Compound & Symmetry & Functional & Result \\
\hline
CaSn3(P2O7)2 & P21/c & DFT-r2SCAN & electric field gradient (EFG) V$_{zz}$ at calcium nuclei -4.56 ×10²¹ V/m²; EFG asymmetry parameter η at the Ca site 0.56; Ca quadrupolar coupling magnitude 4.50 MHz; highest nuclear quadrupole resonance frequency of calcium 0.932 MHz \\
La$_{2}$Rh$_{5}$Zn$_{2}$Sn & No. 127 & DFT-r2SCAN & Zn quadrupolar coupling magnitude 18.2 MHz; highest nuclear quadrupole resonance frequency of zinc 5.29 MHz; electric field gradient (EFG) V$_{zz}$ at tin nuclei 4.42 ×10²¹ V/m²; EFG asymmetry parameter η at the Sn site 0.00 \\